* SrNi<sub>2</sub>(PO<sub>4</sub>)<sub>2</sub>·2H<sub>2</sub>O (C2/m): r²SCAN+U energy of formation -2.02 eV/atom
* Hf2 N4 W1 Zr1 (Pmm2): r²SCAN+SOC energy of formation -1.41 eV/atom